Simulation summary

RhCuAg intermetallic in P4/nmm | DFT-r2SCAN (remark: metallic, and in good metals electrons carry most of the heat) | B/G ratio 2.63 | longitudinal speed of sound 4.73 km/s | v_t 2.37 km/s | v_m 2.66 km/s | characteristic Debye temperature Θ 328 K | κ_ph,min 0.90 W m-1 K-1
La5In2Sn in I4/mcm | DFT-r2SCAN (remark: metallic, and in good metals electrons carry most of the heat) | B/G ratio 2.01 | longitudinal speed of sound 3.26 km/s | v_t 1.79 km/s | v_m 1.99 km/s | characteristic Debye temperature Θ 185 K | κ_ph,min 0.37 W m-1 K-1
Ba2LaCu5S6 in C2/m | DFT-r2SCAN | B/G ratio 1.88 | longitudinal speed of sound 4.32 km/s | v_t 2.41 km/s | v_m 2.69 km/s | characteristic Debye temperature Θ 291 K | κ_ph,min 0.67 W m-1 K-1
Ho8Rh5C12 (holmium rhodium carbide) in C2/m | DFT-r2SCAN (remark: metallic, and in good metals electrons carry most of the heat) | B/G ratio 1.90 | longitudinal speed of sound 4.79 km/s | v_t 2.66 km/s | v_m 2.97 km/s | characteristic Debye temperature Θ 364 K | κ_ph,min 0.96 W m-1 K-1
CsSmGeS4 in P212121 | r²SCAN+rVV10 | B/G ratio 1.89 | longitudinal speed of sound 3.27 km/s | v_t 1.82 km/s | v_m 2.03 km/s | characteristic Debye temperature Θ 200 K | κ_ph,min 0.42 W m-1 K-1
Ti2Rh3In2 intermetallic in R-3m | DFT-r2SCAN (remark: metallic, and in good metals electrons carry most of the heat) | B/G ratio 2.39 | longitudinal speed of sound 5.12 km/s | v_t 2.65 km/s | v_m 2.97 km/s | characteristic Debye temperature Θ 343 K | κ_ph,min 0.87 W m-1 K-1
La2Au4Zn3Sn in P-4m2 | DFT-r2SCAN (remark: metallic, and in good metals electrons carry most of the heat) | B/G ratio 4.47 | longitudinal speed of sound 3.39 km/s | v_t 1.41 km/s | v_m 1.59 km/s | characteristic Debye temperature Θ 170 K | κ_ph,min 0.45 W m-1 K-1
CaSc2Zn6 intermetallic in P6/mmm | DFT-r2SCAN (remark: metallic, and in good metals electrons carry most of the heat) | B/G ratio 1.57 | longitudinal speed of sound 4.97 km/s | v_t 2.91 km/s | v_m 3.23 km/s | characteristic Debye temperature Θ 366 K | κ_ph,min 0.87 W m-1 K-1
BaLa2In2S7 (barium lanthanum indium sulfide) in Pbam | DFT-r2SCAN | B/G ratio 1.85 | longitudinal speed of sound 4.50 km/s | v_t 2.52 km/s | v_m 2.80 km/s | characteristic Debye temperature Θ 286 K | κ_ph,min 0.62 W m-1 K-1
Ta3O8 (tantalum oxide) in Pmma | DFT-r2SCAN (remark: metallic, and in good metals electrons carry most of the heat) | B/G ratio 2.40 | longitudinal speed of sound 6.27 km/s | v_t 3.24 km/s | v_m 3.63 km/s | characteristic Debye temperature Θ 455 K | κ_ph,min 1.3 W m-1 K-1
La2Co2Zn3 in C2/m | DFT-r2SCAN (remark: metallic, and in good metals electrons carry most of the heat) | B/G ratio 2.59 | longitudinal speed of sound 3.70 km/s | v_t 1.87 km/s | v_m 2.09 km/s | characteristic Debye temperature Θ 233 K | κ_ph,min 0.58 W m-1 K-1
Sc6P3TeS2 in C2/m | DFT-r2SCAN (remark: metallic, and in good metals electrons carry most of the heat) | B/G ratio 1.45 | longitudinal speed of sound 6.75 km/s | v_t 4.05 km/s | v_m 4.48 km/s | characteristic Debye temperature Θ 494 K | κ_ph,min 1.1 W m-1 K-1
UP2S7 in Fddd | r²SCAN+rVV10 | B/G ratio 1.60 | longitudinal speed of sound 3.12 km/s | v_t 1.82 km/s | v_m 2.02 km/s | characteristic Debye temperature Θ 204 K | κ_ph,min 0.43 W m-1 K-1
pyrochlore lutetium dititanate | DFT-r2SCAN | B/G ratio 1.89 | longitudinal speed of sound 6.96 km/s | v_t 3.88 km/s | v_m 4.32 km/s | characteristic Debye temperature Θ 572 K | κ_ph,min 1.6 W m-1 K-1
Ca4PtCu3 intermetallic in Pmm2 | DFT-r2SCAN (remark: metallic, and in good metals electrons carry most of the heat) | B/G ratio 1.95 | longitudinal speed of sound 3.99 km/s | v_t 2.20 km/s | v_m 2.46 km/s | characteristic Debye temperature Θ 256 K | κ_ph,min 0.57 W m-1 K-1
Nb2Ni12P7 (niobium nickel phosphide) in P-6 | DFT-r2SCAN (remark: metallic, and in good metals electrons carry most of the heat) | B/G ratio 2.71 | longitudinal speed of sound 6.53 km/s | v_t 3.25 km/s | v_m 3.64 km/s | characteristic Debye temperature Θ 482 K | κ_ph,min 1.4 W m-1 K-1
Hf2Sb3Te in Cm | r²SCAN+rVV10 (remark: metallic, and in good metals electrons carry most of the heat) | B/G ratio 1.67 | longitudinal speed of sound 4.00 km/s | v_t 2.31 km/s | v_m 2.57 km/s | characteristic Debye temperature Θ 263 K | κ_ph,min 0.57 W m-1 K-1
K2NaCo(CN)6 in P21/c | DFT-r2SCAN | B/G ratio 2.40 | longitudinal speed of sound 4.06 km/s | v_t 2.10 km/s | v_m 2.35 km/s | characteristic Debye temperature Θ 273 K | κ_ph,min 0.70 W m-1 K-1
La2PdGe3 (lanthanum palladium germanide) in Imm2 | DFT-r2SCAN (remark: metallic, and in good metals electrons carry most of the heat) | B/G ratio 2.18 | longitudinal speed of sound 4.36 km/s | v_t 2.32 km/s | v_m 2.60 km/s | characteristic Debye temperature Θ 271 K | κ_ph,min 0.62 W m-1 K-1
MgTiIrIn intermetallic in P4mm | DFT-r2SCAN (remark: metallic, and in good metals electrons carry most of the heat) | B/G ratio 1.63 | longitudinal speed of sound 4.46 km/s | v_t 2.59 km/s | v_m 2.87 km/s | characteristic Debye temperature Θ 328 K | κ_ph,min 0.79 W m-1 K-1
TiPt5Si (titanium platinum silicide) in P4/mmm | DFT-r2SCAN (remark: metallic, and in good metals electrons carry most of the heat) | B/G ratio 2.37 | longitudinal speed of sound 4.84 km/s | v_t 2.52 km/s | v_m 2.82 km/s | characteristic Debye temperature Θ 338 K | κ_ph,min 0.89 W m-1 K-1
Cu2ZnO4 (copper zinc oxide) in Fd-3m | DFT-r2SCAN | B/G ratio 2.65 | longitudinal speed of sound 6.80 km/s | v_t 3.40 km/s | v_m 3.82 km/s | characteristic Debye temperature Θ 526 K | κ_ph,min 1.6 W m-1 K-1
Sr5Zr3F22 (strontium zirconium fluoride) in P21212 | DFT-r2SCAN | B/G ratio 2.24 | longitudinal speed of sound 5.20 km/s | v_t 2.75 km/s | v_m 3.07 km/s | characteristic Debye temperature Θ 384 K | κ_ph,min 1.0 W m-1 K-1
dicalcium manganate in I41/acd | r²SCAN+U | B/G ratio 1.85 | longitudinal speed of sound 8.10 km/s | v_t 4.54 km/s | v_m 5.06 km/s | characteristic Debye temperature Θ 666 K | κ_ph,min 1.9 W m-1 K-1
magnesium metaphosphate in C2/c | DFT-r2SCAN | B/G ratio 1.51 | longitudinal speed of sound 7.42 km/s | v_t 4.40 km/s | v_m 4.87 km/s | characteristic Debye temperature Θ 647 K | κ_ph,min 1.8 W m-1 K-1
RuOBr2 in Immm | r²SCAN+rVV10 | B/G ratio 1.55 | longitudinal speed of sound 4.12 km/s | v_t 2.43 km/s | v_m 2.69 km/s | characteristic Debye temperature Θ 292 K | κ_ph,min 0.66 W m-1 K-1
Ta6W5Ir in Immm | DFT-r2SCAN (remark: metallic, and in good metals electrons carry most of the heat) | B/G ratio 2.35 | longitudinal speed of sound 4.79 km/s | v_t 2.49 km/s | v_m 2.79 km/s | characteristic Debye temperature Θ 325 K | κ_ph,min 0.83 W m-1 K-1
ZrTiAs2 (zirconium titanium arsenide) in P-3m1 | DFT-r2SCAN (remark: metallic, and in good metals electrons carry most of the heat) | B/G ratio 1.70 | longitudinal speed of sound 5.94 km/s | v_t 3.41 km/s | v_m 3.78 km/s | characteristic Debye temperature Θ 423 K | κ_ph,min 1.0 W m-1 K-1
Sr3Fe2NbO9 (strontium iron niobium oxide) in P-3m1 | r²SCAN+U (remark: metallic, and in good metals electrons carry most of the heat) | B/G ratio 1.92 | longitudinal speed of sound 7.19 km/s | v_t 3.98 km/s | v_m 4.44 km/s | characteristic Debye temperature Θ 574 K | κ_ph,min 1.6 W m-1 K-1
Ca2AuSn2 intermetallic in C2/m | DFT-r2SCAN (remark: metallic, and in good metals electrons carry most of the heat) | B/G ratio 1.74 | longitudinal speed of sound 3.88 km/s | v_t 2.21 km/s | v_m 2.46 km/s | characteristic Debye temperature Θ 245 K | κ_ph,min 0.52 W m-1 K-1
Ag4Zn2Al5 in C2/m | DFT-r2SCAN (remark: metallic, and in good metals electrons carry most of the heat) | B/G ratio 2.10 | longitudinal speed of sound 4.91 km/s | v_t 2.65 km/s | v_m 2.96 km/s | characteristic Debye temperature Θ 346 K | κ_ph,min 0.88 W m-1 K-1
Hf2PdH2 (hafnium palladium hydride) in I4/mmm | DFT-r2SCAN (remark: metallic, and in good metals electrons carry most of the heat) | B/G ratio 4.62 | longitudinal speed of sound 4.00 km/s | v_t 1.64 km/s | v_m 1.85 km/s | characteristic Debye temperature Θ 238 K | κ_ph,min 0.75 W m-1 K-1